With r2SCAN, we obtain for Mg5Ga6 in Cmmm a shear modulus of 25.1 GPa, a Young's modulus of 65.1 GPa, a Poisson ratio of 0.30, a density of 4.14 g/cm³, a hydrostatic bulk modulus of 48.6 GPa and a universal anisotropy index of 2.6.
With r2SCAN+rVV10, we obtain for monoclinic Fe₅Co₂Ni₅ in No. 12 (sheared by +3.38% between the [010] and [001] axes) a density of states within about 0.4 eV of the Fermi level of 0.648 states/eV per atom, a spin polarisation near the Fermi level of -59.41 % and a largest spin moment on one atom of 3.044 μB.
Calculations on tetragonal MgMnIr₂ in No. 123 with r2SCAN+SOC yield an orbital moments (spins along c, Mn) of 0.070 μB, an orbital moments (spins along c, Ir) of -0.033 μB and an orbital moments (spins along a, Mn) of 0.075 μB.
With r2SCAN, we obtain for trigonal CaPt₂ZnSi₂ in No. 164 an interband ε2 (0.5 eV) of 34, an interband ε2 (0.75 eV) of 13, an interband ε2 (1 eV) of 9.8, an interband ε2 (1.25 eV) of 12, an interband ε2 (1.5 eV) of 11 and an interband ε2 (2 eV) of 10.
Calculations on tetragonal La₅AuTe₄ in No. 87 with r2SCAN+rVV10 yield a nearest neighbours (La–Au) of 3.07 Å and a nearest neighbours (La–Te) of 3.22 Å.
Calculations on the Zr_Sc defect in monoclinic YScSe₃ in No. 12 (at (0, 0, 0), Wyckoff 2a) with r2SCAN+rVV10 with HSE06 band edges yield a zero phonon line (hole capture at charge 0) of 1.26 eV, a relaxation energy (hole capture at charge 0) of 0.21 eV, an emission peak if radiative (hole capture at charge 0) of 1.05 eV and an emission width at 300 K (hole capture at charge 0) of 0.25 eV.
Calculations on BeSO4 in I-4 with HSE06 yield a theoretical band gap of 9.2 eV.
Calculations on Fm-3m Al(100) on Pca21 CoAsS(010) with r2SCAN+rVV10 yield a shortest distance across of 2.30 Å and an interface dipole of -0.863 eV.